Calculated properties

r2SCAN+U predicts that rhombohedral Ra4YMn3O12 (space group R-3m) has a volume of 14.4 Å³ per atom.